DFT results

formula; space group; theory; result
intermetallic CaPdPtIn₅; Imm2; r2SCAN; "CIELAB lightness L* 84; a* value 0.00; CIELAB b* 4; C* (CIELAB color) 4"
HgV₂O₂F₈; P1̄; r2SCAN+rVV10; "electron effective mass m* (in-plane) 3.5 mₑ; n-type DOS effective mass 5.6 mₑ; effective density of states for electrons at T = 300 K 3.3e+20 cm⁻³; ΔE to next CB 0.13 eV; hole effective mass 5.5 mₑ; in-plane mh* 3.9 mₑ"